Calculated properties

Task: estimate the DFT-HSE06 result for neutral Se<sub>S</sub> (site 2 of 3) in Pb<sub>4</sub>S<sub>3</sub>Se in P2/m (periodic cell with 32 atoms).
Answer: calculated widest DOS gap near the Fermi level E<sub>F</sub> 0.745 eV and calculated ε(lowest unoccupied) − ε(highest occupied) 0.745 eV

Task: estimate the DFT-HSE06 result for orthorhombic SrCuO<sub>2</sub>.
Answer: size of the largest magnetic moment inside any copper atomic sphere 0.66 μ_B

Q: What does r²SCAN+U give for AgMgNiF<sub>6</sub> in C2/c?
A: The phonon free energy at 50 K is 51 meV per atom, the phonon free energy at 100 K is 49 meV per atom, the phonon free energy at 200 K is 38 meV per atom, the phonon free energy at 298 K is 18 meV per atom, the phonon free energy at 600 K is -83 meV per atom and the phonon free energy at 1000 K is -275 meV per atom.

Task: estimate the DFT-r2SCAN result for GdB<sub>4</sub> in P4/mbm.
Answer: average imaginary part of the interband relative permittivity (800–2500 nm) 28

Q: What does r²SCAN+U give for FeSc(AsO<sub>4</sub>)<sub>2</sub> in I-4m2?
A: The average on-site harmonic force constant for iron is 146 N/m, the average on-site harmonic force constant for scandium is 233 N/m, the average on-site harmonic force constant for arsenic is 771 N/m and the average on-site harmonic force constant for oxygen is 274 N/m.

Q: What does r²SCAN+rVV10 give for BiGaCl4 in C2/c?
A: The hole effective mass at 3° from the normal to the bc plane is 3.2 m_e, the m<sub>h</sub>* along b is 4.2 m_e and the hole band mass in a direction inclined at 3° to [001] is 5.2 m_e.

Q: What does DFT-r2SCAN give for Gd<sub>Nb</sub> in NbS in P3m1 (substitution level 1/18)?
A: The density of states within about 0.4 eV of the Fermi energy is 0.553 states/eV per atom, the spin polarization near the Fermi level is -1.66 %, the total magnetic moment per cell is 6.901 μ_B and the maximum atom-resolved spin moment is 6.779 μ_B.

Task: estimate the r²SCAN+rVV10 result for Ca<sub>2</sub>Mn<sub>2</sub>Si<sub>2</sub>C in I4/mmm.
Answer: absorptive part of the interband relative permittivity at 3 eV 11 and absorptive part of the interband relative permittivity at 5 eV 6.6

Task: estimate the DFT-r2SCAN result for YScZnIn in P-43m.
Answer: E<sub>f</sub> -0.49 eV atom⁻¹

Task: estimate the DFT-HSE06 result for Va<sub>Al</sub> in glassy lanthanum-aluminum-oxygen (20 at.% La, 20 at.% Al and 60 at.% O) (mean of the individual site values) (remark: this method missed its lab check; a learned potential made the glass; only 3 of 6 sites gave a value).
Answer: unrelaxed charge transition level from E<sub>VBM</sub>, -3 → -2 in the -3 geometry 0.31 eV and vertical charge transition level below the CBM, charge -3 to -2 4.95 eV

Task: estimate the DFT-r2SCAN result for La<sub>9</sub>Rh<sub>4</sub>Ir<sub>2</sub> in P-3c1.
Answer: density of states at the Fermi energy 0.48 per eV per atom

Task: estimate the DFT-r2SCAN result for Li<sub>4</sub>Mn<sub>3</sub>HfS<sub>8</sub> in R-3m.
Answer: net spin magnetisation including spin-orbit coupling 3.82 μB per formula unit